First-principles data

HfTiN2H2 (space group P4mm)
functional: DFT-r2SCAN
theoretical density: 6.801 g/cm3
⟨dNN⟩: 2.112 Å
unit cell dimension a: 3.593 Å
length of lattice vector c: 4.850 Å
Hf-site bond length averaged over the 8 nearest neighbours: 2.192 Å

TlCdInI3Br3 (space group P1)
functional: DFT-HSE06
theoretical density: 4.923 g/cm3
⟨dNN⟩: 2.860 Å
unit cell dimension a: 7.353 Å
unit cell dimension b: 7.382 Å
length of lattice vector c: 7.559 Å
average distance between Br and its 2 nearest neighbours: 2.774 Å

tetragonal RbSbOF4 (space group P4/m)
functional: r2SCAN+rVV10
theoretical density: 4.23 g/cm3
cohesive energy: 4.03 eV atom⁻¹

cubic Pt7Cu (space group Fm-3m)
functional: DFT-r2SCAN
theoretical density: 19.96 g/cm3
formation energy with respect to competing phases: -10 meV per atom
cohesive energy: 5.54 eV atom⁻¹
N(EF): 1.16 per eV per atom
experiment: density 19.958 g/cm³ (kitagohaite, Ca7Ge type, calculated from X-ray cell)

triclinic Ca23ZrW7PoO48 (space group P-1)
functional: DFT-r2SCAN
theoretical density: 5.24 g/cm3
formation energy with respect to competing phases: 30 meV per atom
cohesive energy: 6.10 eV atom⁻¹

tetragonal ScAuPb5 (space group P4/mmm)
functional: DFT-r2SCAN
theoretical density: 10.76 g/cm3
⟨dNN⟩: 3.123 Å
unit cell dimension a: 4.760 Å
length of lattice vector c: 8.704 Å
average distance from the Pb site to its first coordination shell: 3.375 Å

tetragonal TaSbRh6 (space group P4/mmm), 2 + 2 superlattice
functional: DFT-r2SCAN
theoretical density: 12.93 g/cm3
⟨dNN⟩: 2.722 Å
unit cell dimension a: 3.890 Å
length of lattice vector c: 15.62 Å
average distance between Ta and its 12 nearest neighbours: 2.731 Å
average distance between Sb and its 12 nearest neighbours: 2.778 Å

cubic AuIr5S8 (space group F-43m)
functional: DFT-r2SCAN
theoretical density: 9.49 g/cm3

trigonal ordered VWS3.5Te0.5 (space group P3m1)
functional: r2SCAN+D3(BJ)
theoretical density: 6.140 g/cm3
⟨dNN⟩: 2.405 Å
unit cell dimension a: 3.211 Å
length of lattice vector c: 24.88 Å
average distance from the V site to its first coordination shell: 2.345 Å

tetragonal NiV2O6 (space group P42/mnm)
functional: r2SCAN+U
theoretical density: 4.84 g/cm3
formation energy with respect to competing phases: 95 meV per atom

triclinic Lu8MnGe3O20 (space group P1)
functional: DFT-r2SCAN
theoretical density: 7.76 g/cm3
formation energy with respect to competing phases: 61 meV per atom
cohesive energy: 6.43 eV atom⁻¹

α-ThC2 (space group C2/c)
functional: DFT-r2SCAN
theoretical density: 9.05 g/cm3
formation energy with respect to competing phases: -77 meV per atom
cohesive energy: 7.45 eV atom⁻¹
N(EF): 0.34 per eV per atom
experiment: density 8.96 g/cm³ (monoclinic), cohesive energy 7.35 eV per atom (monoclinic, atomization energy from thermochemical data at 298 K)